Computed values

In3Au2Na (Cmcm); r²SCAN; shear modulus: 13 GPa; Young's modulus E: 36 GPa
BiCaSr (P4/nmm); r2SCAN+rVV10; small-sphere absorption in water over the 400–700 nm range: 8.4 μm²/μm³; small-sphere absorption in water over the 700–1350 nm range: 4.1 μm²/μm³
Ga4MnZnS8 (P-4), at 300 K; r²SCAN; 50% quantile of the κL-weighted phonon frequency distribution for a 100 nm grain size: 60 cm⁻¹; 90% quantile of the κL-weighted phonon frequency distribution for a 100 nm grain size: 98 cm⁻¹
BeZn3S4 (I-42m), antisite Zn on the S sublattice; DD-RSH-CAM; (-/2-) level relative to the valence band maximum: 4.31 eV; (-/2-) level's depth below the conduction band minimum: 0.37 eV
In5Sc2La2Ca (P4/mbm); r²SCAN; DOS(EF): 0.68 per eV per atom
AgNiSO4F (P-1); r2SCAN+U; electron DOS effective mass: 7.9 m_0; conduction band effective density of states Nc at room temperature: 5.5e+20 per cm³; CB1–CB2 separation within the CBM spin channel: 0.04 eV; hole effective mass mh*: 26 m_0; mh* (DOS): 23 m_0; VB effective density of states at room temperature: 2.8e+21 per cm³
PNF2 (Cmc2_1); HSE06+D3(BJ); calculated largest gap near EF: 7.554 eV; calculated E_LUMO − E_HOMO: 7.554 eV
V4Nb2O9 (Pbcn); r2SCAN+DMFT at 600 K with no U on the anions; threshold energy hν for an absorption coefficient of 5 per μm (insulator, DMFT): 1.8 eV; solar absorptance αs of the 200 nm insulating film (DMFT): 47 %; DMFT-calculated linear absorption coefficient for 633 nm light: 6.6 per μm; 633 nm optical reflectivity within DMFT: 21 %; Eg (paramagnetic, DMFT optics): 1.5 eV
Rh2B (Pnma); r²SCAN; colour parameter L*: 83; CIE a*: 0.00; colour coordinate b*: 4; C* (CIELAB color): 4
CaPt2B2C (I4/mmm); r²SCAN; unscreened free-carrier plasma energy ħω_p: 3.61 eV; lowest plasmon frequency: 14.72 eV; solar-weighted absorptance of an optically thick sample: 50 %; luminous transmittance T_lum for a 10 nm thin film: 27 %; bandwidth of hyperbolic dispersion: 0.00 eV; mean imaginary dielectric constant ε₂ due to interband transitions at wavelengths of 800 to 2500 nm: 20
VTa2C3 (C2/m); r²SCAN; total magnetic moment per atom: 0.00 μB/atom
RbOsF6 (R-3m); r²SCAN; calculated band-gap energy: 2.08 eV
InAuPtY (F-43m), neutral antisite Y on the Pt sublattice, 32-atom cell; WC; near-Fermi-level density of states (DOS, window half-width ≈ 0.4 eV): 0.494 states/eV per atom
Sn2Rb6S7 (P2_12_12_1); r2SCAN+rVV10; formation energy relative to the convex hull: 0.0 meV per atom; E_coh per atom: 3.43 eV/atom; mass per unit volume: 3.30 g cm⁻³; SOC-corrected formation energy: -1.202 eV/atom [experimental value: Sn2Rb6S7 (orthorhombic): density = 3.18 g/cm³ (single crystal, X-ray density)]
carbon (C) (R-3m); r2SCAN+rVV10; energy per unit area required to peel a layer from the bulk: 22.3 meV/Å²; E_exf: 58 meV per atom; work function W of the 2D sheet: 4.26 eV; layer thickness z_max − z_min from atomic coordinates: 0 Å; lattice strain on going from bulk to free-standing monolayer: 0.0 %
amorphous Si0.58La0.25Al0.17O0.804N0.658; r2SCAN+rVV10 (remark: a learned potential made the glass); 300 K min. thermal conductivity (Cahill-Pohl): 1.1 W/mK; Cahill-Pohl minimum thermal conductivity at high temperature: 1.3 W/mK; longitudinal acoustic velocity: 6.21 km s⁻¹; transverse sound velocity: 3.40 km s⁻¹
Aurivillius-phase lead bismuth niobate (Cmc2_1); r2SCAN shifted to the HSE06 gap; refractive index extrapolated to infinite wavelength: 2.34; high-frequency dielectric constant ε∞: 5.49; real part of the complex refractive index at 589 nm: 2.43; long-wavelength birefringence: 0.033; optical birefringence at 589 nm: 0.038; Abbe number: 22
C14H18N2O4S (P-1); r2SCAN+rVV10 shifted to the HSE06 gap; refractive index extrapolated to infinite wavelength: 1.75; high-frequency dielectric constant ε∞: 3.05; real part of the complex refractive index at 589 nm: 1.79; long-wavelength birefringence: 0.219; optical birefringence at 589 nm: 0.264; Abbe number: 23
BiBaRbBr6 (P-31c); r2SCAN+rVV10; ⟨V_Bader⟩(Rb): 29.6 Å3; ⟨V_Bader⟩(Ba): 29.1 Å3; ⟨V_Bader⟩(Bi): 21.9 Å3; ⟨V_Bader⟩(Br): 45.0 Å3
Ag2Ta4O11 (R-3c); r²SCAN; Ag c-axis RMS displacement at 298 K: 0.143 Å; u_rms of Ag perpendicular to c at 298 K: 0.140 Å; Ta c-axis RMS displacement at 298 K: 0.066 Å; u_rms of Ta perpendicular to c at 298 K: 0.070 Å; O c-axis RMS displacement at 298 K: 0.085 Å; u_rms of O perpendicular to c at 298 K: 0.088 Å
amorphous Ge16Sb21Se40S23; r2SCAN+rVV10 (remark: a learned potential made the glass; this method failed its lab check; its conductivities tend to be low); kAF (T = 600 K): 0.156 W/mK
CeAg2LiCl8 (P2/m); HSE06; calculated band-gap energy: 0.26 eV
Ag2TlSbCl6 (R-3); r2SCAN shifted to the HSE06 gap + spin-orbit coupling; refractive index extrapolated to infinite wavelength: 2.13; high-frequency dielectric constant ε∞: 4.55; real part of the complex refractive index at 589 nm: 2.26; long-wavelength birefringence: 0.035; optical birefringence at 589 nm: 0.035; Abbe number: 10
cubic SrF2(111)/ferroelectric orthorhombic HfO2(100) junction; r2SCAN+rVV10; separation work: 1.37 J m-2; shortest interfacial contact distance: 2.13 Å; interfacial dipole shift: -1.79 eV